DFT results

- NaGeS2 (P2/m): HSE06 calculated E_gap 2.02 eV
- Na4UTe5 (I4/m): r²SCAN+rVV10 centroid of the occupied Te 5p PDOS (E_F = 0) -1.38 eV
- SrPb2Bi (P4/mmm), (110)-plane biaxial strain: +1.6%: PBEsol lattice parameter a 4.910 angstrom, lattice constant c 5.188 angstrom, ρ 9.441 g/cc, average nearest-neighbor distance 3.428 angstrom, distance from strontium to the closest atom in its first coordination shell 3.428 angstrom, distance from Sr to its farthest first-shell neighbor 3.572 angstrom
- PdTeSe3 (P-1): r²SCAN+rVV10 electron occupation of the 4p subshell per selenium atom 4.2, VBM-referenced center of mass of the occupied Se 4p partial DOS -3.37 eV
- Ni2Co3Pd (P-6m2), (11-20)-plane biaxial strain: -0.5%: PBEsol net spin moment 1.14 μB per atom
- Na4BeP2 (R-3m): r2SCAN Be-site V_zz -1.30 ×10²¹ V/m², quadrupole asymmetry parameter for beryllium 0.00, absolute value of eQV_zz/h at the beryllium nucleus 1.67 MHz, frequency of the uppermost Be NQR line 0.833 MHz, P-site V_zz -1.61 ×10²¹ V/m², quadrupole asymmetry parameter for phosphorus 0.00
- K2SeI6 (P2_1/c): r²SCAN+rVV10 net spin moment 0.00 μB per atom
- Mg2CuAlSe4 (I-42m): HSE06 calculated minimum direct energy gap 2.746 eV, hole eff. mass (directional harmonic avg.) 0.797 m0